First-principles data

Within PET-OMat-S (machine-learned potential), TaNiCo4 in F-43m (remark: without LO-TO splitting) is found to have a highest optical phonon frequency at Γ of 383 1/cm. Within HSE06, MgYScPt2 in I-4m2 (+0.5% biaxial strain in the (001) plane) (remark: without LO-TO splitting) is found to have a highest optical phonon frequency at Γ of 342 1/cm. Within PBEsol, ZrNiAl-type LaPdSn (under uniaxial strain of +3% in the [112̄0] direction) (remark: without LO-TO splitting) is found to have a highest optical phonon frequency at Γ of 172 1/cm. GaAlNP in R3m, rhombohedral ((0001)-plane biaxial strain: +0.5%) was studied in PBEsol (remark: without LO-TO splitting), where its highest optical phonon frequency at Γ equals 666 1/cm.